DFT results

Crystal; Symmetry; Method; Result
C₆H₁₆Cl₂N₂O₃; P2₁; HSE06; "theoretical direct band gap 6.99 eV; theoretical band gap with SOC 6.90 eV"
Li₂Fe₃SnO₈; Cc; HSE06; "theoretical direct band gap 1.55 eV; theoretical band gap with SOC 1.23 eV"
C16H20N2O8; P-1; HSE06; "theoretical direct band gap 2.84 eV; theoretical band gap with SOC 2.66 eV"
TlCeSiS4; P-1; HSE06; theoretical direct band gap 3.38 eV
NaBa2CuO4; P4/mmm; HSE06; "theoretical direct band gap 2.41 eV; theoretical band gap with SOC 2.12 eV"
Pb(SO4)F2; P21/c; HSE06; theoretical direct band gap 2.89 eV
BiGaZrO₅; C2/c; r2SCAN; "theoretical direct band gap 2.49 eV; theoretical band gap with SOC 2.07 eV"
KRhBeH₆; P312; r2SCAN; theoretical direct band gap 2.79 eV
Ba₄US₆; R-3c; HSE06; theoretical direct band gap 2.78 eV
cubic ye'elimite (Ca₄Al₆O₁₂(SO₄)); I-43m; HSE06; "theoretical direct band gap 5.83 eV; theoretical band gap with SOC 5.83 eV"
C₁₄H₁₂ClCuN₂O₄; C2/c; HSE06; "theoretical direct band gap 2.29 eV; theoretical band gap with SOC 2.26 eV"
SrMn₃InAl₇Te₁₆; P1; r2SCAN; theoretical direct band gap 1.65 eV
K₂Co(SeO₄)₂·2H₂O; P-1; HSE06; theoretical direct band gap 4.62 eV
SrCa(O₂)₂; C2; GW (G0W0@r2SCAN); "theoretical direct band gap 6.85 eV; Z_VBM 0.78; quasiparticle residue at the bottom of the conduction band 0.81; theoretical band gap with SOC 6.31 eV; theoretical spin-orbit-corrected direct band-gap energy 6.85 eV"
Tl₄NpO₅; I4/m; HSE06; "theoretical direct band gap 2.48 eV; theoretical band gap with SOC 2.05 eV"
Gd₂MoO₃(SeO₃)₃; P-1; HSE06; theoretical direct band gap 4.27 eV